First-principles data

Q: What does r2SCAN meta-GGA give for Cs4Cd2GaVSe8 [C2]?
A: The volume of the unit cell (Z = 2) is 1148 Å³.

Q: What does vdW-DF-C09 give for rhombohedral molybdenum disulphide?
A: The volume of the unit cell (hexagonal axes, Z = 3) is 156.0 Å³ and the volume per atom is 17.33 Å³.

Task: estimate the rSCAN result for VCu3 [Pm-3m].
Answer: volume of the unit cell (Z = 1) 50.48 Å³ and volume per atom 12.62 Å³

Task: estimate the r2SCAN meta-GGA result for TiTaW₂ [P4mm].
Answer: volume of the unit cell 66.10 Å³ and number of formula units Z 1